We ran HSE06 with spin-orbit coupling on InSbS [C2/m] and found that its excess of the least direct gap over the band gap by HSE06 with spin-orbit coupling is 0.37 eV and its narrowing of HSE06's band gap by spin-orbit coupling is 0.07 eV.

When orthorhombic AgInSnS4 [Imma] is calculated with HSE06 with spin-orbit coupling, the excess of the least direct gap over the band gap by HSE06 with spin-orbit coupling is 0.12 eV and the narrowing of HSE06's band gap by spin-orbit coupling is 0.00 eV.

When monoclinic ZnIn2As2Te [Cc] is calculated with HSE06 with spin-orbit coupling, the excess of the least direct gap over the band gap by HSE06 with spin-orbit coupling is 0.00 eV and the narrowing of HSE06's band gap by spin-orbit coupling is 0.18 eV.

When orthorhombic TlAuSe [Cmcm] is calculated with HSE06 with spin-orbit coupling, the excess of the least direct gap over the band gap by HSE06 with spin-orbit coupling is 0.05 eV and the narrowing of HSE06's band gap by spin-orbit coupling is 0.23 eV.